Calculated properties

Calculations on Cu3Ir (space group P63/mmc, #194) with OFR2 (remark: doubtful: it includes the strain energy of another functional's geometry) yield a formation energy per atom of 0.15 eV/atom. Calculations on wolframite-type ScTaO4 (-2% [100] uniaxial strain) with r2SCAN yield a length of lattice vector a of 4.710 Å, a unit cell dimension b of 5.743 Å, a unit-cell parameter c of 5.144 Å, a ρ_calc of 6.920 g cm⁻³, a nearest-neighbor distance averaged over all atoms of 1.950 Å and a min. Sc–1NN distance of 2.072 Å. Calculations on a (110) slab of Be2SeTe (space group I-42d, #122) (film thickness 7.6 Å) with PBEsol+D3 yield a CBM depth below vacuum of 3.60 eV. Calculations on Na4Mn2(P2O7)F6 (space group P2/c, #13) with r2SCAN+U yield a Mn 3d orbital occupancy per atom of 4.8, an occupied Mn 3d band centre relative to the VBM of -3.81 eV, a P 3p orbital occupancy per atom of 1.1, an occupied P 3p band centre relative to the VBM of -5.94 eV, an O 2p orbital occupancy per atom of 5.1 and an occupied O 2p band centre relative to the VBM of -3.61 eV. Calculations on Sr2Pd4Ge3P (space group P-4m2) with r2SCAN yield a volume per atom of 19.5 Å^3/atom. With the Bethe-Salpeter equation (on r2SCAN's bands, from HSE06's gap), we obtain for SbB3O6 (space group C2, #5) (gap: HSE06) an optical gap (first bright exciton, based on the HSE06 fundamental gap) of 4.71 eV. Calculations on Ba incorporated on the Ti sublattice (Ba_Ti) in anatase TiO2 with DD-RSH-CAM yield a (4+/3+) transition level above the valence band of 1.15 eV, a (4+/3+) transition level below the conduction band of 3.49 eV, a (3+/2+) triple donor level above the valence band of 1.94 eV, a (3+/2+) triple donor level below the conduction band of 2.70 eV, a (2+/0) transition level above the valence band of 2.05 eV and a (2+/0) transition level below the conduction band of 2.59 eV. With PET-MAD-S 1.6 (machine-learned potential), we obtain for NaCdAs (space group P-6m2) a lowest ω_opt(Γ) (< 0 if imaginary) of 35.90 cm-1.